rhombohedral LiGdTe₂ (R3̄m, no. 166) by r2SCAN+rVV10 => B/G 1.69, speed of sound (longitudinal) 3.26 km/s, transverse sound velocity 1.88 km/s, average sound velocity 2.08 km/s, Debye temperature (ΘD) 202 K, minimum lattice thermal conductivity κ_min 0.41 W/m-K